Ag2CuSbSe4 (I-42m), n-type carriers by r²SCAN + spin-orbit coupling (remark: The undoped crystal's own electrons and holes change the coefficient by 10 μV/K or more up to 10²⁰ per cm³ at 300 K, up to 10²⁰ at 600 K and up to 10²¹ at 900 K, and the second set's often at heavier doping and lower temperature too. Those values, of which some even have their sign reversed, hang on the overlap, and on giving electrons and holes the same relaxation time. r2SCAN can close a real gap) → absolute Seebeck coefficient S(T = 900 K) at doping level N = 1e+18 cm⁻³ 12 μV/K, absolute Seebeck coefficient S(T = 900 K) at doping level N = 1e+19 cm⁻³ 11 μV/K, absolute Seebeck coefficient S(T = 900 K) at doping level N = 1e+20 cm⁻³ -1 μV/K, absolute Seebeck coefficient S(T = 900 K) at doping level N = 1e+21 cm⁻³ -68 μV/K
ordered Cu2Cd0.5Zn0.5GeO4 (P1) by r2SCAN meta-GGA → elastic shear modulus 31 GPa, Young modulus 84 GPa
Mg2Ni21P6 (Fm-3m) by r2SCAN meta-GGA → density of states at the Fermi energy 0.44 per eV per atom
hexagonal ZrB2 (11-20) on a tetragonal Nb5Se4 (110) substrate by r²SCAN+rVV10 → work of separation (WoS) 2.22 J/m², minimum distance across the interface d_min 2.23 Å, contact potential difference Φ(ZrB2) − Φ(Nb5Se4) 0.337 eV
Fe4Co3Ir (P4/mmm) by r2SCAN meta-GGA → C11 372 GPa, C12 82.9 GPa, C13 164 GPa, C33 301 GPa, C44 144 GPa, C66 65.8 GPa
Ta3MoC4 (Pm-3m) by r2SCAN meta-GGA → elastic shear modulus 218 GPa, Young modulus 538 GPa
CaIn2O4 (Fd-3m) by SevenNet-l3i5+D3(BJ) (machine-learned potential) (remark: without LO-TO splitting) → highest phonon wavenumber at q = 0 (without LO–TO splitting) 576 cm⁻¹
LaRu2In2C (P4/mmm) by HSE06 hybrid DFT (remark: without LO-TO splitting) → highest phonon wavenumber at q = 0 (without LO–TO splitting) 376 cm⁻¹
GeAs4Se8 (F-43m) by r²SCAN and r²SCAN+rVV10 → maximum Pockels coefficient r_max 2.76 pm/V, largest product of the cubed refractive index and the Pockels coefficient 142 pm/V, maximum electro-optic figure of merit n³r/ε (ε along the field) 4.81 pm/V, real part of the refractive index 3.718
ZnMnZrS4 (Imma) by r2SCAN meta-GGA → C44 38.0 GPa, C55 38.9 GPa, C66 21.5 GPa
Na4PdPtH4 (P4/mmm) by r2SCAN meta-GGA → density of states at the Fermi energy 0.058 per eV per atom
SrMgBe2H8 (P-3) by r2SCAN meta-GGA → ΔH_f -0.3 eV/atom
ordered CdSnSe1.5Te0.5 (Amm2) by rVV10 → ΔH_f -0.3 eV/atom
TiV2MoN4 (P3m1), neutral vanadium monovacancy (v_V) (site 1 of 2), 32-atom cell, from the pure elements by DFT (PBEsol) → E_form 4.6 eV
Cd2AsI (Pmn21) by r²SCAN+rVV10 → ΔH_f -0.3 eV/atom
K4LiNp3O12 (I4/mmm) by r²SCAN+U → magnitude of the Li quadrupole coupling constant 0.022 MHz, highest Li NQR frequency 0.011 MHz
AgCu3 (001) (Imma), 14.7 Å film by PET-OMat-S (machine-learned potential) → surface formation energy 1.0 J/m²
Mg3HfZn4 (I4/mmm) by r2SCAN meta-GGA → C11 146 GPa, C12 3.2 GPa, C13 61.7 GPa, C33 81.0 GPa, C44 55.0 GPa, C66 34.4 GPa
Rb2HgSnTe4 (I-42m) by AMSET without the carriers' screening of phonons (r²SCAN's bands fitted to HSE06's, with spin-orbit coupling) → μ_n at 900 K from AMSET 24 cm²/Vs, maximum n-type power factor at 900 K (AMSET) 4.3 μW/(cm K²), S (AMSET, n_e = 10¹⁹ cm⁻³, T = 900 K) -292 μV/K, ZT at optimal n-type doping (T = 900 K, assumed κ_L) 0.32, AMSET electron mobility along the second-best axis at 900 K 23 cm²/Vs, intrinsic electron–polar-phonon scattering rate at 900 K 199.1 per ps
YAgTiS4 (Imma) by HSE06 hybrid DFT → strong-absorption onset (α = 10 μm⁻¹) 2.194 eV, optical reflectivity at a wavelength of 589 nm 29.55 %, refractive index at 589 nm 3.348, optical extinction coefficient at a wavelength of 589 nm 0.327, refractive index at 193 nm 1.943, optical extinction coefficient at a wavelength of 193 nm 1.190
BaSc2(P2O7)2 (P-1) by r2SCAN meta-GGA → C44 31.0 GPa, C55 27.1 GPa, C66 40.0 GPa, C14 -0.3 GPa, C15 8.0 GPa, C16 9.3 GPa
orthorhombic KO (110)/perovskite YScO3 (001) heterointerface by r²SCAN+rVV10 with HSE06 band edges → valence band discontinuity ΔE_v (positive if higher in KO) 0.222 eV, conduction band discontinuity ΔE_c (positive if higher in KO) -1.84 eV
MnRhP (P-62m) by r2SCAN meta-GGA → average Bader volume of Mn 10.3 Å³, average Bader volume of Rh 15.3 Å³, average Bader volume of P 14.7 Å³
BaMg2Bi2 (P-3m1), free holes by r²SCAN + spin-orbit coupling (remark: The undoped crystal's own electrons and holes change the coefficient by 10 μV/K or more up to 10¹⁸ per cm³ at 600 K and up to 10¹⁹ at 900 K, and the second set's often at heavier doping and lower temperature too. Those values hang on the gap, and on giving electrons and holes the same relaxation time. r2SCAN usually makes a gap too narrow. HSE06 gives these bands a gap of 0.50 eV) → peak τ-scaled power factor σS²/τ at 300 K 3.9 ×10¹⁰ W/(m K² s), peak τ-scaled power factor σS²/τ at 600 K 11 ×10¹⁰ W/(m K² s), peak τ-scaled power factor σS²/τ at 900 K 24 ×10¹⁰ W/(m K² s)
TiTaIr2 (110) (P4/mmm), 10.2 Å film by HISS → DOS near E_F (about ±0.2 eV) 0.494 states/eV per atom
La2CoFeO6 (R-3), at 300 K by r²SCAN+U → cubic-to-harmonic force ratio in percent at classical thermal displacements 14, % of heat-carrying phonon scattering from 4ph processes 16, percentage of lattice thermal conductivity from wave-like tunnelling 13
ZrPtSi2 (Cmcm) by r2SCAN meta-GGA → Fermi-level density of states g(E_F) in the presence of SOC 0.15 per eV per atom, cohesion energy calculated with SO coupling 5.89 eV/atom
Cs2ZnH4 (Pnma) by r2SCAN meta-GGA → n(Cs 5p) per atom summed over filled states 6.0, normalized first moment of the occupied Cs 5p projected density of states about the VBM -7.47 eV, n(Zn 3d) per atom summed over filled states 10, normalized first moment of the occupied Zn 3d projected density of states about the VBM -4.74 eV, n(H 1s) per atom summed over filled states 1.6, normalized first moment of the occupied H 1s projected density of states about the VBM -1.07 eV
C8H22Al2F2N2O8P2 (P-1) by r²SCAN+rVV10 → energy above hull (E_hull) 66 meV atom⁻¹, atomization energy per atom 4.57 eV/atom, D_calc 1.69 g/cm³
NbVN2 (Pmc21) by r²SCAN+D3(BJ)+SOC → atomic volume 10 Å³/atom
LuCu4Al7O16 (P2/m) by r²SCAN+U → D_calc 5.27 g/cm³, energy relative to the most stable decomposition products 108 meV atom⁻¹
Nd2O2(O2) (C2/m) by r2SCAN meta-GGA → average vibrational frequency of the neodymium atoms 148 cm⁻¹, average vibrational frequency of the oxygen atoms 393 cm⁻¹